First-principles data

CuAuSn [I4/mmm, tetragonal] | DFT (r2SCAN) | 1D u_rms(Cu) at 0 K 0.056 Å | 1D u_rms(Au) at 0 K 0.037 Å | 1D u_rms(Sn) at 0 K 0.040 Å